Computed values

## VCa5O6 in C2/m, #12
r²SCAN+U results
net magnetic moment: 0.00 μB per formula unit

## Ni3Pu in Pm-3m, #221
PBEsol results
remark: doubtful; another spin order may be lower
net magnetic moment: 4.33 μB per formula unit

## NbMnSe4 in P-6m2, #187
PBE results
remark: another spin order may be lower
net magnetic moment: 2.84 μB per formula unit

## Ba6O5 in P4/mmm, #123
optB86b-vdW results
net magnetic moment: 0.00 μB per formula unit

## ZrCr4Se8 in P-3m1, #164
PBEsol results
remark: another spin order may be lower
net magnetic moment: 10.77 μB per formula unit

## AlCoRu2 in P4/mmm, #123
PBEsol+SOC results
remark: another spin order may be lower
net magnetic moment: 1.82 μB per formula unit

## Cd3AgBr8 in C2/m, #12
r²SCAN+rVV10 results
net magnetic moment: 0.00 μB per formula unit

## Mn2PbI6 in C2/m, #12
r²SCAN+rVV10 results
remark: other calculations of this phase find no net moment
net magnetic moment: 10.00 μB per formula unit

## CsIF6 (cesium hexafluoroiodate(V)) in R-3, #148
PBE results
net magnetic moment: 0.00 μB per formula unit

## V2Ga4O9 in C2/m, #12
r²SCAN+U results
net magnetic moment: 0.00 μB per formula unit

## PdNi in P-6m2
PBEsol results
net magnetic moment: 1.06 μB per formula unit

## Nd3Te4 in I-43d
HSE06 results
remark: 4f moments left out
net magnetic moment: 0.00 μB per formula unit